## LiCo2AsP [P4/mmm]
r2SCAN results
remark: the magnetic order is undecided
largest local moment: 0.16 μB
saturation magnetisation μ_0M_s: 0.05 T
absolute DOS spin polarization at E_F: 28 %
FM stabilisation energy against the most favourable competing order: 2 meV per magnetic atom

## CsCo2S2 [I4/mmm]
r2SCAN results
remark: the magnetic order is undecided
largest local moment: 2.22 μB
saturation magnetisation μ_0M_s: 0.00 T
absolute DOS spin polarization at E_F: 0.0 %
FM stabilisation energy against the most favourable competing order: 0.0 meV per magnetic atom